First-principles data

Neutral interstitial sulfur in indium monosulfide [P-6m2, #187] (32-atom host supercell, In-rich regime) was studied in MACE-MPA-0+D3(BJ) (machine-learned potential), where its ΔEf equals 2.54 eV. Within DFT (PBEsol), a neutral Ge vacancy in GeSiO4 [P21] (24-atom cell, from the pure elements) is found to have a ΔEf of 11.77 eV.